We ran DFT-PBEsol on Ni3CoSe4 (P-43m) ((110) in-plane biaxial strain of -0.5%) and found that its theoretical density is 6.493 g/cm³, its mean nearest-neighbor separation is 2.288 angstrom, its min. Se–1NN distance is 2.280 angstrom, its distance from Se to its farthest first-shell neighbor is 2.336 angstrom and its out-of-plane strain normal to (110) is 0.457 %.
When a (100)-oriented surface of CuInS2 (copper indium sulfide) (Pna2_1) (CuInS termination above S) is calculated with DFT (r2SCAN), the surface energy is 0.52 J/m2.
When Sr2GeSe2S2 (P21/m) is calculated with r2SCAN+rVV10, the enthalpy of formation is -1.59 eV/atom.
When BaGe (barium monogermanide) (Cmcm) is calculated with DFT (r2SCAN), the ⟨q_Bader⟩(Ba) is 1.14 e and the ⟨q_Bader⟩(Ge) is -1.14 e.